First-principles data

Crystal & Space group & Case & Theory & Mean of the two principal surface stresses (tension positive) [N/m] \\
\hline
Nb$_5$Cu$_4$Si$_4$ & I4/m & (1 1 0) facet, Cu termination above NbCuSi & r2SCAN & -0.2 \\
C15 NaAu$_2$ & - & (1 1 1) facet, a half-occupied layer of Au termination above Na & r2SCAN & 1.0 \\
C2H7GdO8S & P-1 & (01-1) surface, ending in O over H & r²SCAN+rVV10 & 0.2 \\
Sn$_2$WO$_5$ & P2$_1$/c & (1 1 0) facet, SnO termination above O, a half-occupied layer of Sn$_2$O$_2$ and SnWO & r²SCAN+rVV10 & 0.4 \\
Rb2MoS4 & Pnma & (100) surface, ending in S over Rb & r²SCAN+rVV10 & 0.1 \\
Sc$_2$Te$_3$ (scandium(III) telluride) & P2$_1$/m & (1 0 $\bar{1}$) facet, Te termination above Te and Sc & r²SCAN+rVV10 & 0.4 \\
Y$_3$Ru & Pnma & (1 0 0) facet, 2 Y termination above Ru & r2SCAN & 1.2 \\
K$_4$HgAs$_2$ & R$\bar{3}$m & (10$\bar{1}$1) facet, K termination above K and As & r²SCAN+rVV10 & 0.4 \\
Ca$_2$Pd$_2$Ag & Immm & (0 0 1) facet, Ca termination above Pd$_2$Ag & r2SCAN & 1.4 \\
Mn6N & C2/m & (001) surface, ending in half a plane of N over 3 Mn & r2SCAN & 1.1 \\
Nb$_2$Ru & P$\bar{3}$m1 & (11$\bar{2}$0) facet, Nb$_2$Ru termination above Nb$_2$Ru & r2SCAN & 3.1 \\
CaGaGe & P63/mmc & (0001) surface, ending in half a plane of Ca over Ge & r2SCAN & -0.5 \\
CaNiIn$_2$ & Cmcm & (1 0 0) facet, CaNiIn$_2$ termination above CaNiIn$_2$ & r2SCAN & 0.8 \\
Y$_2$NbRu$_2$ & Immm & (0 0 1) facet, Y termination above NbRu$_2$ & r2SCAN & 1.0 \\
L10 FeNi & P4/mmm & (101) surface, ending in FeNi over FeNi & r2SCAN & 2.1 \\
hexagonal Mn$_3$Ge & P6$_3$/mmc & (0001) facet, Mn$_3$Ge termination above Mn$_3$Ge & r2SCAN & 0.5 \\
tetragonal LaPt$_2$Ge$_2$ & - & (1 0 1) facet, a half-occupied layer of La termination above PtGe & r2SCAN & 1.1 \\
Mo$_2$C (dimolybdenum carbide) & P$\bar{3}$1m & (0001) facet, a half-occupied layer of C termination above 3 Mo & r2SCAN & 1.2 \\
BeSnSb$_2$ & I$\bar{4}$2d & (1 0 1) facet, a half-occupied layer of Sb termination above Be & r²SCAN+rVV10 & 2.0 \\
TmPtSi & Pnma & (101) surface, ending in Tm2PtSi over Pt & r2SCAN & 0.7 \\
TaSi2 & I4/mmm & (101) surface, ending in Si over Ta & r2SCAN & 0.7 \\
Sc$_4$GeTe$_4$ & C2/m & (0 0 1) facet, Te termination above Sc & r²SCAN+rVV10 & 0.2 \\